Calculated properties

Compound	Space group	Theory	Remark	Result
orthorhombic titanium molybdenum silicide TiMo₂Si₆	C222, No. 21	PET-MAD-S 1.6 (machine-learned potential)	-	unit-cell volume 240.9 Å³; number of atoms in the cell 18
tetragonal lead telluride PbTe₂	I4/mcm, No. 140	r2SCAN+rVV10	-	unit-cell volume (12 atoms) 398.0 Å³
Ba2Sr2Pd	P4/mmm	r2SCAN	-	unit-cell volume 243.9 Å³; number of formula units Z 1
triclinic Sr₂FeB₆O₁₂	P-1, No. 2	PBE+U	-	unit-cell volume (Z = 1) 238.3 Å³
Dy4Rh6CoSi6	Im-3m	PBE	-	unit-cell volume 566.8 Å³; number of formula units Z 2
AlB2N3	C2/m	rev-vdW-DF2	-	unit-cell volume (24 atoms) 248.6 Å³
PbCr2O5	P21/m	CHGNet 0.3.0 (machine-learned potential)	not the ground state	unit-cell volume 226.1 Å³; number of atoms in the cell 16; volume per atom 14.13 Å³
orthorhombic Ge₂SSe	Pmn2₁, No. 31	r2SCAN+rVV10	-	unit-cell volume 179.8 Å³; number of atoms in the cell 8
monoclinic Ge₅SnN₈	Pm, No. 6	PET-OMAD-S (machine-learned potential)	-	unit-cell volume 181.8 Å³; number of formula units Z 1
delta′-Ti₂N	-	PBEsol	-	unit-cell volume (Z = 4) 148.0 Å³; volume per atom 12.33 Å³
rhombohedral molybdenum nitride Mo₂N	R-3m, No. 166	MACE-MPA-0 (machine-learned potential)	-	unit-cell volume (hexagonal axes) 106.7 Å³; number of formula units Z 3
orthorhombic W₆Ir₅Pt intermetallic	Pmm2, No. 25	PW91	-	unit-cell volume 184.0 Å³; number of atoms in the cell 12
tetragonal calcium yttrium cobalt nitride CaYCo₂N₂	P-4m2, No. 115	r2SCAN	-	unit-cell volume (6 atoms) 87.96 Å³
cubic PtSbSe	P2₁3, No. 198	r2SCAN	-	unit-cell volume 260.9 Å³; number of formula units Z 4
triclinic InGa₂Al₃As₄P₂	P1, No. 1	PBEsol	-	unit-cell volume (24 atoms) 546.5 Å³
rhombohedral InSbNAs	R3m, No. 160	PBEsol	-	unit-cell volume (hexagonal axes) 526.7 Å³; number of formula units Z 6
trigonal TiPtS₂Se₂	P3m1, No. 156	PBE+D3(BJ)	-	unit-cell volume (6 atoms) 120.2 Å³; volume per atom 20.04 Å³
cubic Ca₈N₄Se	F-43m, No. 216	PET-OMat-S (machine-learned potential)	-	unit-cell volume (52 atoms) 1214 Å³
hexagonal Co₂OsPd₂ intermetallic	P6₃/mmc, No. 194	r2SCAN	-	unit-cell volume 132.6 Å³; number of atoms in the cell 10
hexagonal DyGaAl intermetallic	P-6m2, No. 187	r2SCAN	-	unit-cell volume (3 atoms) 60.81 Å³; volume per atom 20.27 Å³
monoclinic magnesium mercury zinc oxide MgHg₈Zn₇O₁₆	C2/m, No. 12	r2SCANh	-	unit-cell volume 855.0 Å³; number of formula units Z 2
La2BC2	I4/mmm	PBE	-	unit-cell volume 173.5 Å³; number of formula units Z 2
rhombohedral indium gallium nitride InGaN₂	R-3m, No. 166	PET-MAD-S 1.6 (machine-learned potential)	-	unit-cell volume (hexagonal axes, 12 atoms) 131.8 Å³
cubic Nb₃Ni intermetallic	Pm-3n, No. 223	LDA	-	unit-cell volume (8 atoms) 124.6 Å³
Ga8Sb7As	F-43m	r2SCAN+rVV10	-	unit-cell volume 1772 Å³; number of formula units Z 4; volume per atom 27.69 Å³
rhombohedral lead lanthanum tantalum oxide Pb₂LaTaO₆	R-3, No. 148	PBEsol	-	unit-cell volume (hexagonal axes) 458.8 Å³; number of atoms in the cell 30; volume per atom 15.29 Å³
triclinic SrGe₂O₅	P-1, No. 2	HSE06	-	unit-cell volume 192.3 Å³; number of formula units Z 2; volume per atom 12.02 Å³
monoclinic palladium sulfide PdS₂	C2/c, No. 15	r2SCAN+rVV10	-	unit-cell volume (12 atoms) 214.8 Å³
orthorhombic potassium strontium bromide KSrBr₃	Cmcm, No. 63	PBEsol	-	unit-cell volume (Z = 4) 687.9 Å³
triclinic C₁₂H₁₀ClIN₂	P-1, No. 2	r2SCAN+rVV10	-	unit-cell volume (52 atoms) 594.4 Å³
rhombohedral niobium chromium carbide NbCr₂C₂	R-3m, No. 166	vdW-DF3-opt1	-	unit-cell volume (hexagonal axes) 155.8 Å³; number of atoms in the cell 15; volume per atom 10.39 Å³
tetragonal barium mercury phosphide Ba₂HgP₂	I4/mmm, No. 139	BLYP	-	unit-cell volume 381.7 Å³; number of formula units Z 2